Simulation summary

Task: estimate the LDA against the same mixture relaxed again result for Bi1 Co2 Hf1 (Fm$\bar{3}$m) (compare: mixture).
Answer: E(compound) − E(competing-phase mixture) in DFT-LDA 296 meV/atom